DFT results

r2SCAN, quasi-harmonic to first order, at constant pressure, with the electrons' part, if any predicts that L21 Cu₂MnAl has a r2SCAN isobaric heat capacity at 300 K of 95.6 J/(mol K).
r2SCAN, quasi-harmonic to first order, at constant pressure, with the electrons' part, if any predicts that HoTm₆S₈ (Fm-3m, no. 225) has a r2SCAN isobaric heat capacity at 300 K of 352 J/(mol K).
r2SCAN, quasi-harmonic to first order, at constant pressure, with the electrons' part, if any predicts that Ca2Hf7O16 (R-3) has a r2SCAN isobaric heat capacity at 300 K of 490 J/(mol K).
r2SCAN, quasi-harmonic to first order, at constant pressure, with the electrons' part, if any predicts that CaMn₂P₂ (P-3m1, no. 164) has a r2SCAN isobaric heat capacity at 300 K of 115.0 J/(mol K).
r2SCAN, quasi-harmonic to first order, at constant pressure, with the electrons' part, if any predicts that DyPaO₄ (I4₁/amd, no. 141) has a r2SCAN isobaric heat capacity at 300 K of 122.4 J/(mol K).
r2SCAN, quasi-harmonic to first order, at constant pressure, with the electrons' part, if any predicts that Zr₂CuSb₃ (P-4m2, no. 115) has a r2SCAN isobaric heat capacity at 300 K of 149.4 J/(mol K).
r2SCAN, quasi-harmonic to first order, at constant pressure, with the electrons' part, if any gives CaGe₂O₅ (C2/c, no. 15) a r2SCAN isobaric heat capacity at 300 K of 146.4 J/(mol K).
r2SCAN, quasi-harmonic to first order, at constant pressure, with the electrons' part, if any gives Y₄Ni₃Zn (Pmm2, no. 25) a r2SCAN isobaric heat capacity at 300 K of 200.0 J/(mol K).
r2SCAN, quasi-harmonic to first order, at constant pressure, with the electrons' part, if any gives Heusler Co₂ZrSn (Fm-3m, no. 225) a r2SCAN isobaric heat capacity at 300 K of 96.0 J/(mol K).
r2SCAN, quasi-harmonic to first order, at constant pressure, with the electrons' part, if any predicts that Sc₆Ni₁₈Ge₁₁ (Immm, no. 71) has a r2SCAN isobaric heat capacity at 300 K of 844 J/(mol K).
r2SCAN+rVV10, quasi-harmonic to first order, at constant pressure, with the electrons' part, if any gives AgInSeS (Cc, no. 9) a r2SCAN isobaric heat capacity at 300 K of 94.4 J/(mol K).
r2SCAN, quasi-harmonic to first order, at constant pressure, with the electrons' part, if any gives chalcopyrite MgSiAs₂ a r2SCAN isobaric heat capacity at 300 K of 88.8 J/(mol K).
r2SCAN, quasi-harmonic to first order, at constant pressure, with the electrons' part, if any gives BaCaO2 (R-3m) a r2SCAN isobaric heat capacity at 300 K of 92.4 J/(mol K).
r2SCAN, quasi-harmonic to first order, at constant pressure, with the electrons' part, if any predicts that CuBe₃AlO₅ (R3m, no. 160) has a r2SCAN isobaric heat capacity at 300 K of 151 J/(mol K).
r2SCAN, quasi-harmonic to first order, at constant pressure, with the electrons' part, if any gives Al6MoO12 (R-3) a r2SCAN isobaric heat capacity at 300 K of 329 J/(mol K).
r2SCAN+rVV10, quasi-harmonic to first order, at constant pressure, with the electrons' part, if any gives MgTe (F-43m, no. 216) a r2SCAN isobaric heat capacity at 300 K of 47.0 J/(mol K).
r2SCAN, quasi-harmonic to first order, at constant pressure, with the electrons' part, if any predicts that CaAl₂O₄-II has a r2SCAN isobaric heat capacity at 300 K of 121.1 J/(mol K). Experimentally, CaAl2O4 (P21/c) has a heat capacity of 120.6 J/(mol K) (298 K).
r2SCAN, quasi-harmonic to first order, at constant pressure, with the electrons' part, if any gives Ag₂SiS₃ (P2₁/c, no. 14) a r2SCAN isobaric heat capacity at 300 K of 135.6 J/(mol K).
r2SCAN, quasi-harmonic to first order, at constant pressure, with the electrons' part, if any gives EuPd₃Se₄ (Pm-3n, no. 223) a r2SCAN isobaric heat capacity at 300 K of 195.2 J/(mol K).
r2SCAN, quasi-harmonic to first order, at constant pressure, with the electrons' part, if any gives scheelite-type ZrGeO₄ a r2SCAN isobaric heat capacity at 300 K of 108.0 J/(mol K).
r2SCAN, quasi-harmonic to first order, at constant pressure, with the electrons' part, if any gives chrysoberyl (BeAl₂O₄) a r2SCAN isobaric heat capacity at 300 K of 105.7 J/(mol K). In the lab, it shows a heat capacity of 106 J/(mol K) (chrysoberyl, 323 K).
r2SCAN, quasi-harmonic to first order, at constant pressure, with the electrons' part, if any gives RbNa₃Li₁₂Si₄O₁₆ (I4/m, no. 87) a r2SCAN isobaric heat capacity at 300 K of 648 J/(mol K).
r2SCAN+rVV10, quasi-harmonic to first order, at constant pressure, with the electrons' part, if any predicts that La₂AlSb₄ (P-4m2, no. 115) has a r2SCAN isobaric heat capacity at 300 K of 171.5 J/(mol K).
r2SCAN, quasi-harmonic to first order, at constant pressure, with the electrons' part, if any predicts that zinc-blende CdS has a r2SCAN isobaric heat capacity at 300 K of 46.4 J/(mol K). When CdS (P63mc) is measured, the heat capacity is 47.6 J/(mol K) (300 K).